With r²SCAN+U+rVV10 shifted to the HSE06 gap, we obtain for ZnMnCl6 in P-31m a long-wavelength index of refraction of 2.11, an ion-clamped dielectric constant of 4.44, a refractive index at 589 nm of 2.38, a long-wavelength birefringence of 0.074, a birefringence Δn at 589 nm of 0.074 and a direct absorption onset at α = 1 μm⁻¹ of 2.38 eV.
Calculations on ZnRh2O4 in Fd-3m with r²SCAN with the gap of HSE06, with independent particles yield a film extinction coefficient at 248 nm of 1.09 and an index of refraction of the film at 248 nm of 2.23.
Calculations on tetragonal Pt2GaSi in P4/mmm with DFT-PBEsol yield a volume per atom of 14.5 Å^3/atom.
With DFT-r2SCAN, we obtain for the tetragonal Hf2TiGa2(100) surface in P4/mbm (6.9 Å thick) an electron work function of 4.02 eV.
Calculations on trigonal Mg5Te4S in P3m1 with r²SCAN and r²SCAN+rVV10 yield an ion-clamped dielectric constant of 4.80, an ionic dielectric constant of 2.64, a refractive index (RI) of 2.19, a birefringence Δn of 0.023, a normal-incidence reflectivity from ε∞ of 0.139 and an electronic part of the polarisability (αel) of 41.4 Å³ per formula unit.
With DFT-r2SCAN, we obtain for Ag4SF2 in P2/m an ε2^inter(3 eV) of 5.2 and an ε2^inter(5 eV) of 3.3.
With PET-OMat-S+D3(BJ) (machine-learned potential), we obtain for CuSiO3 in Pmma (-3% uniaxial strain along [010]) (remark: not the ground state) a lowest q = 0 optical phonon frequency ν_opt (minus sign if imaginary) of 72.88 cm^-1.
Calculations on G-phase Mg6Ni16Ge7 with DFT-r2SCAN yield an unscreened free-carrier plasma energy ħω_p of 2.43 eV, a plasmonic figure of merit −ε′/ε″ at 633 nm of 0.61, an absorptance averaged over the solar spectrum in the opaque limit of 38 %, a luminous transmittance T_lum for a 10 nm thin film of 34 % and an average imaginary part of the interband relative permittivity (800–2500 nm) of 50.